Computed values

Calculations on trigonal Ti5NbCN5 (P3m1) with r2SCAN+D3(BJ)-ATM yield a unit cell volume (Z = 1) of 116.8 Å³ and a volume per atom of 9.731 Å³.
With MACE-MPA-0 (machine-learned potential), we obtain for RuIr3 (Fmmm) a cell volume of 228.6 Å³ and a number of atoms in the cell of 16.